Simulation summary

When the monoclinic HZO(001) [ferroelectric hafnia (100)]/rhombohedral Sb$_{2}$TeSe$_{2}$(0001) interface is calculated with r2SCAN+rVV10, the work of separation is 0.32 J m⁻² and the minimum distance across the interface d$_{min}$ is 3.23 angstrom.
When the body-centered cubic molybdenum(100)/chalcopyrite copper aluminum ditelluride (001) interface is calculated with r2SCAN+rVV10 (remark: this method failed a lab check: work of separation), the work of separation is 2.49 J m⁻².
When the delafossite PtCoO$_{2}$(0001)/rhombohedral NaInS$_{2}$(10$\bar{1}$4) interface is calculated with r2SCAN+rVV10 (remark: this method failed a lab check: work of separation), the work of separation is 2.59 J m⁻².
We ran r2SCAN+rVV10 on the titanium dioxide (100) (P4$_{2}$/mnm)/chalcopyrite silver gallium telluride (110) interface and found that its work of separation is 0.48 J m⁻², its minimum distance across the interface d$_{min}$ is 1.94 angstrom and its interface dipole barrier is 0.18 eV.
When the B2 NdZn(110)/trigonal silver subfluoride (01$\bar{1}$1) interface is calculated with r2SCAN+rVV10, the work of separation is 3.69 J m⁻², the minimum distance across the interface d$_{min}$ is 2.07 angstrom and the ΔΦ (film relative to the substrate) is -1.38 eV.
We ran r2SCAN+rVV10 on the face-centered cubic aluminum(111)/hexagonal copper(II) sulfide (0001) interface and found that its work of separation is 1.46 J m⁻² and its minimum distance across the interface d$_{min}$ is 2.41 angstrom.
We ran r2SCAN+rVV10 on the orthorhombic Pd$_{3}$S(001)/Mn5Si3-type pentatitanium trisilicide (10$\bar{1}$1) interface and found that its work of separation is 4.21 J m⁻², its minimum distance across the interface d$_{min}$ is 2.31 angstrom and its ΔΦ (film relative to the substrate) is 1.55 eV.
We ran r2SCAN+rVV10 on the bct indium(110)/monoclinic niobium diarsenide (20$\bar{1}$) interface, coincidence cell 3 and found that its work of separation is 1.53 J m⁻², its minimum distance across the interface d$_{min}$ is 2.79 angstrom and its ΔΦ (film relative to the substrate) is -0.909 eV.
When the body-centered cubic niobium(110)/orthorhombic yttrium fluoride (111) interface is calculated with r2SCAN+rVV10 (remark: this method failed a lab check: work of separation), the work of separation is 0.95 J m⁻².
When the tetragonal lead titanate (100)/cubic cadmium selenide (110) interface is calculated with r2SCAN+rVV10, the work of separation is 0.682 J m⁻², the minimum distance across the interface d$_{min}$ is 2.32 angstrom and the interface dipole barrier is -1.22 eV.
When the orthorhombic ruthenium diarsenide (001)/tetragonal zinc cyanamide (110) interface is calculated with r2SCAN+rVV10, the work of separation is 1.02 J m⁻², the minimum distance across the interface d$_{min}$ is 2.10 angstrom and the interface dipole barrier is -0.516 eV.
When the cubic lanthanum antimonide (100)/cubic tantalum nitride (100) interface is calculated with r2SCAN+rVV10, the work of separation is 1.17 J m⁻², the minimum distance across the interface d$_{min}$ is 2.69 angstrom and the ΔΦ (film relative to the substrate) is 0.765 eV.
We ran r2SCAN+rVV10 on the hexagonal BaAg$_{5}$(11$\bar{2}$1)/cubic beryllium sulfide (110) interface (remark: this method failed a lab check: work of separation) and found that its work of separation is 0.57 J m⁻².
We ran r2SCAN+rVV10 on CuZn(110) on TiSi(001) (FeB structure) and found that its work of separation is 2.76 J m⁻², its W$_{ad}$ (capped at 2γ_metal) is 2.76 J m⁻², its equilibrium contact angle is 45 degrees and its interfacial distance is 1.66 angstrom.
We ran r2SCAN+rVV10 on R-3m NiBr2(0001) on Pmn21 Cu2MgSiS4(010) and found that its work of separation is 0.249 J m⁻², its minimum distance across the interface d$_{min}$ is 3.56 angstrom and its interface dipole barrier is -0.120 eV.
When the delafossite PtCoO$_{2}$(01$\bar{1}$2)/orthorhombic calcium sulfate (100) interface is calculated with r2SCAN+rVV10 (remark: this method failed a lab check: work of separation), the work of separation is 0.94 J m⁻².
When R-3c Al2O3(0001) on P4/nmm LaOF(101) is calculated with r2SCAN+rVV10, the work of separation is 1.60 J m⁻², the minimum distance across the interface d$_{min}$ is 1.79 angstrom and the interface dipole barrier is 0.63 eV.
We ran r2SCAN+rVV10 on the α-SrTa$_{2}$O$_{6}$(100)/rhombohedral lanthanum aluminate (10$\bar{1}$4) interface and found that its work of separation is 3.14 J m⁻², its minimum distance across the interface d$_{min}$ is 1.93 angstrom and its interface dipole barrier is -0.70 eV.
We ran r2SCAN+rVV10 on Pmc21 ScAlN2(110) [wurtzite (10-10)] on P3121 BeF2(10-10) and found that its work of separation is 1.94 J m⁻², its minimum distance across the interface d$_{min}$ is 1.68 angstrom and its interface dipole barrier is -2.43 eV.
We ran r2SCAN+rVV10 on the ReO3-type scandium fluoride (110)/trigonal silicon nitride (10$\bar{1}$0) interface and found that its work of separation is 2.68 J m⁻², its minimum distance across the interface d$_{min}$ is 1.65 angstrom and its interface dipole barrier is 0.59 eV.
When the tetragonal BST50(110) [perovskite (100)]/cubic silicon(100) interface is calculated with r2SCAN+rVV10, the work of separation is 1.58 J m⁻² and the minimum distance across the interface d$_{min}$ is 1.71 angstrom.
We ran r2SCAN+rVV10 on the B2 NdZn(110)/chalcopyrite copper aluminum ditelluride (110) interface (remark: this method failed a lab check: work of separation) and found that its work of separation is 1.34 J m⁻².
We ran r2SCAN+rVV10 on the hexagonal tungsten carbide (10$\bar{1}$0)/orthorhombic magnesium orthosilicate (100) interface (remark: this method failed a lab check: work of separation) and found that its work of separation is 0.805 J m⁻².
When P6/mmm TaB2(10-12) on Fm-3m TaN(100) is calculated with r2SCAN+rVV10, the work of separation is 4.07 J m⁻², the minimum distance across the interface d$_{min}$ is 2.16 angstrom and the ΔΦ (film relative to the substrate) is 0.943 eV.